DFT results

- VW2O6 in No. 136: r2SCAN meta-GGA conventional cell volume 193.9 Å³, number of formula units Z 2
- In3PAsSb in P3m1: PBEsol+D3(BJ) conventional cell volume (6 atoms) 169.0 Å³
- ruthenium monosilicide in No. 62: PET-OMAD-S (machine-learned potential) conventional cell volume 105.8 Å³, number of formula units Z 4
- Al10As2Sb3P5 in No. 6: AM05 conventional cell volume (20 atoms) 468.7 Å³, volume per atom 23.44 Å³